Computed values

Within r2SCAN meta-GGA, a neutral Zr vacancy in RhZr2Te6 (P-3m1) is found to have a change in net spin moment caused by a single vacancy of 0.00 μ_B. Within r²SCAN+rVV10, a neutral vacancy on the silver sublattice (VAg) in orthorhombic AgTeY2 (Cmcm, orthorhombic) is found to have a change in net spin moment caused by a single vacancy of 1.07 μ_B. A neutral vacancy on the oxygen sublattice (VO) in tetragonal Ba4HfO12Ti3 (I4mm, tetragonal) was studied in r2SCAN meta-GGA (remark: unsure), where its change in net spin moment caused by a single vacancy equals 0.00 μ_B. A neutral vacancy on the tin sublattice (VSn) in orthorhombic BrI4KSn2 (Cmcm, orthorhombic) was studied in r2SCAN meta-GGA, where its change in net spin moment caused by a single vacancy equals 0.00 μ_B. A neutral O vacancy in LiBe2BO4 (I-42m) was studied in r2SCAN meta-GGA, where its change in net spin moment caused by a single vacancy equals 0.00 μ_B. A neutral vacancy on the nitrogen sublattice (VN) in monoclinic FeHf29N40 (C2/m, monoclinic) was studied in r2SCAN meta-GGA, where its change in net spin moment caused by a single vacancy equals 1 μ_B. Within r2SCAN meta-GGA, a neutral Tb vacancy in TbCuAuAs2 (P3m1) (remark: 4f moments left out) is found to have a change in net spin moment caused by a single vacancy of 0.00 μ_B. A neutral vacancy on the oxygen sublattice (VO) in triclinic AgBO4Zn2 (P1, triclinic) was studied in r²SCAN+rVV10, where its change in net spin moment caused by a single vacancy equals 0.00 μ_B. A neutral Ag vacancy in PrAg3Se3 (P-31m) was studied in r²SCAN+rVV10 (remark: 4f moments left out), where its change in net spin moment caused by a single vacancy equals 0.00 μ_B. A neutral vacancy on the zinc sublattice (VZn) in trigonal BPd9Zn3 (P-3m1, trigonal) was studied in r2SCAN meta-GGA, where its change in net spin moment caused by a single vacancy equals 0.00 μ_B. A neutral vacancy on the tellurium sublattice (VTe) in triclinic GeLiTe2 (P-1, triclinic) was studied in r²SCAN+rVV10, where its change in net spin moment caused by a single vacancy equals 0.00 μ_B. Within r²SCAN+U, a neutral vacancy on the oxygen sublattice (VO) in double perovskite Ba2CoO6W is found to have a change in net spin moment caused by a single vacancy of 0.00 μ_B.